At the r2SCAN+D3(BJ) level, VW₃S₈ (P6̄m2) shows a unit cell volume (Z = 1) of 213.7 Å³ and a volume per atom of 17.81 Å³.

At the rigid-ion Morse (force field) level, ZnMgO₂ (C2/m) shows a volume of the conventional unit cell (24 atoms) of 222.9 Å³.

According to LAK, ZrTiOSe (P-6m2) has a volume of the conventional unit cell of 122.7 Å³, a number of formula units Z of 2 and a volume per atom of 15.33 Å³.

At the r2SCAN+rVV10 level, LiLaC₂O₆ (C2/c) shows a volume of the conventional unit cell (Z = 4) of 447.2 Å³.

According to SOGGA, InIrFeHf (F4̄3m) has a unit-cell volume (16 atoms) of 248.2 Å³.

At the DFT (PBE) level, fluorite-type SnO2 (Fm-3m) shows a unit cell volume of 140.8 Å³ and a number of formula units Z of 4.

At the DFT (PBEsol) level, NiCaBaSbO₆ (F4̄3m) shows a volume of the conventional unit cell of 483.0 Å³ and a number of atoms in the cell of 40.

At the hybrid DFT (HSE06) level, Zn₂MgTe₃ (C222₁) shows a unit cell volume of 733.5 Å³ and a number of formula units Z of 4.

According to DFT (r2SCAN), PtNa₂O₃ (C2/m) has a unit cell volume of 268.3 Å³ and a number of atoms in the cell of 24.

At the PBEsol+D3 level, CaRbSb (P4/nmm) shows a conventional cell volume (Z = 2) of 234.5 Å³ and a volume per atom of 39.09 Å³.

At the r2SCAN+D3(BJ) level, Mo₂LaSi₂N (I4/mmm) shows a volume of the unit cell of 200.8 Å³ and a number of formula units Z of 2.

According to DFT (r2SCAN), RuNiYGe₂ (I4̄m2) has a unit cell volume (Z = 2) of 166.9 Å³.

At the rev-vdW-DF2 level, Ca2Ge4AsP3 (Pm) shows a cell volume V (10 atoms) of 218.7 Å³.

According to r2SCAN+SOC, LaZn₂S₃ (P3̄m1) has a volume of the conventional unit cell (6 atoms) of 116.0 Å³ and a volume per atom of 19.34 Å³.

According to DFT (r2SCAN), Ir3MoO8 (Immm) has a volume of the unit cell (24 atoms) of 259.0 Å³ and a volume per atom of 10.79 Å³.

According to HSE06+D3(BJ), C₁₈H₁₂N₂O₂ (P1̄) has a unit cell volume (Z = 1) of 325.8 Å³ and a volume per atom of 9.582 Å³.